Within GGA-PBEsol, MoFe2B4 (space group Immm, #71) ((001) in-plane biaxial strain of -1%) is found to have an electronic density of states near the Fermi level (within about 0.2 eV) of 0.528 states/eV per atom, a spin polarization P close to the Fermi level of -61.67 %, a maximum site-projected spin moment of 0.720 Bohr magnetons, an elastic strain energy of 3.364 meV/atom and an average of the two in-plane principal stresses (tension taken as positive) of -6.654 GPa.

MoRu6Co3 (space group P3m1) was studied in r²SCAN, where its electronic density of states near the Fermi level (within about 0.2 eV) equals 0.874 states/eV per atom, its spin polarization P close to the Fermi level equals -21.79 % and its maximum site-projected spin moment equals 1.940 Bohr magnetons.

Within OFR2, Rh2PtNiAl4 (space group R-3m) is found to have an electronic density of states near the Fermi level (within about 0.2 eV) of 0.580 states/eV per atom.

Na2CuSbS4 (space group Amm2, #38) ((001) in-plane biaxial strain of -3%) was studied in r²SCAN (remark: doubtful), where its electronic density of states near the Fermi level (within about 0.2 eV) equals 0.616 states/eV per atom and its elastic strain energy equals 6.570 meV/atom.